First-principles data

formula & symmetry & system & functional & remark & result & experiment \\
\hline
MnCo2 & P4/mmm & - & r2SCAN meta-GGA & - & cell volume per atom 11.7 A^3/atom & - \\
KPF6 & Immm & - & r2SCAN meta-GGA & - & ρ 2.75 g cm⁻³; energy relative to the most stable decomposition products 13 meV per atom; atomization energy per atom 4.20 eV/atom & KPF6 (phase not stated): density 2.55 g/cm³ (298 K) \\
tetragonal PbTiO3 & P4mm & +1% biaxial strain in the (001) plane & PBEsol on HSE06 bands+SOC & - & p-type carrier mobility at 300 K (orientational average) 82.28 cm² V⁻¹ s⁻¹; mean mobility of holes parallel to the strained plane at 300 K 102.7 cm² V⁻¹ s⁻¹; hole mobility perpendicular to the strained plane at 300 K 41.40 cm² V⁻¹ s⁻¹ & - \\
Hf2SbN2 & P-3m1 & wavelength: 633, thickness: 10 & r²SCAN, from the optical spectrum & - & plasma frequency of the Drude term 4.12 eV & - \\
SrCaZn4N4 & P-3m1 & - & DD-RSH-CAM with spin-orbit coupling & - & calculated minimum direct energy gap less the fundamental gap with the dielectric-dependent range-separated hybrid DD-RSH-CAM 0.00 eV & - \\
CsHfIO6 & Imma & - & r²SCAN+rVV10 & - & min. optical phonon freq. 45 1/cm; highest Γ-point phonon frequency including LO–TO splitting 866 1/cm & - \\
Ni2AlSi & P4/mmm & - & DFT (PBEsol) & - & ρ(300 K) for 8 nm × 8 nm wire 19.9 μΩ-cm & - \\
H2FeO2 & - & free-standing 2D crystal, -0.5% biaxial strain in its plane & DFT (PBEsol) & - & calculated VBM–CBM gap 0.00 eV & - \\
Na3PO2S2 & Fmm2 & gap: G0W0 & the Bethe-Salpeter equation (on r²SCAN's bands, from G0W0's gap) & - & calculated E_opt (lowest bright exciton, QP gap from G0W0) 5.11 eV & - \\
Y3Se2I2 & R-3m & - & r²SCAN+rVV10 & - & magnetic moment 0.00 Bohr magnetons per atom & - \\
Na2ZnGeO4 & C2221 & - & HSE06@PBE & - & calculated min. direct gap 4.562 eV & - \\
Lu4Bi3 & I-43d & - & r²SCAN+rVV10 & - & magnetic moment 0.39 Bohr magnetons per atom & - \\
zinc-blende AlP & - & - & DFT (PBE) & - & cell volume per atom 20.9 A^3/atom & - \\
Na2(H2O2)2(O2) & C2/m & - & HSE06 hybrid DFT & - & ε(0) 5.0 & - \\
Li3Sc6Pt4Sb7 & R3 & - & HSE06 hybrid DFT & - & magnetic moment 0.00 Bohr magnetons per atom & - \\
Al2InN3 & P-3m1 & - & DFT (PBE) & - & one-third of the trace of the high-frequency dielectric tensor 6.565; long-wavelength refractive index n∞ averaged over polarisation directions 2.562; birefringence Δn (ne − no) 0.099 & - \\
Rb2KYF6 & P21/c & - & r2SCAN meta-GGA & - & cell volume per atom 19.8 A^3/atom & - \\
BaLu2ZnO5 & Pnma & - & r2SCAN meta-GGA & - & calculated VBM–CBM gap 3.55 eV & - \\
MgZn7O8 & Pm & neutral O monovacancy (site 3 of 8), 32-atom cell, from the pure elements & RPBE & doubtful: it includes the strain energy of another functional's geometry & ΔEf 3.28 eV & - \\
Nb2ZrC & P63/mmc & - & DFT (PBE) & - & density of states within about 0.2 eV of the Fermi energy 1.051 states/eV per atom & - \\
KOsInH6 & F-43m & - & r2SCAN meta-GGA & - & formation energy per atom -0.02 eV/atom & - \\
Cs2PbO3 & Cmc21 & - & DFT (PBE) & - & cell volume per atom 23.7 A^3/atom & - \\
Y2Ti2O5S2 & I4/mmm & - & DFT (PBE) & - & ρ 4.19 g cm⁻³; energy relative to the most stable decomposition products -30 meV per atom; atomization energy per atom 6.61 eV/atom & - \\
BiB3O6 & P3c1 & - & r2SCAN meta-GGA & - & ρ 3.31 g cm⁻³; atomization energy per atom 5.97 eV/atom & BiB3O6 (C2): density 4.9 g/cm³ \\